First-principles data

BEEF-vdW predicts that MgZnSn2P3Sb (P1) has a volume of 26.8 Å³/atom.
r2SCAN meta-GGA gives SrCuP2O7 (P21/c) an elastic constant (C46) of -17.4 GPa.
r2SCAN shifted to the HSE06 gap predicts that RbSrCoH6 (F-43m) has a refractive index at long wavelengths of 1.77, an electronic permittivity of 3.15, a refractive index at 589 nm of 1.81, a Abbe number of 35, an onset of direct absorption at 1 per μm of 4.66 eV and a theoretical onset above band gap of 0.34 eV.
r2SCAN meta-GGA predicts that α-diarsenic tritelluride has an electron-phonon coupling λ with 0.1 holes per atom in r2SCAN of 0.74, a logarithmic mean energy of the phonons that couple with 0.1 holes per atom in r2SCAN of 4.7 meV, a superconducting temperature by anisotropic theory with 0.1 holes per atom in r2SCAN of 2.1 K and a superconducting temperature with 0.1 holes per atom in r2SCAN of 2.0 K.
r2SCAN meta-GGA predicts that Ca4ZnGa (P4/mmm) has a colour CIELAB (L*) of 87, a colour CIELAB (a*) of -4, a colour CIELAB (b*) of 16 and a colour CIELAB (C*) of 16.
HSE06+BSE gives Li2CaO2 (P-3m1) a binding energy of the lowest direct exciton of 0.716 eV, an energy of the lowest bright exciton of 5.937 eV and a refractive index at 589 nm with excitons of 1.913.
r2SCAN+U gives MgNiW2O8 (P1) a sizes of spin moments (with spin-orbit coupling, Ni) of 1.71 μB.
DD-RSH-CAM predicts that F on O's site in rutile GeO2 (P42/mnm) has a transition level above valence band (+1/0) of 5.11 eV and a transition level below conduction band (+1/0) of 0.02 eV.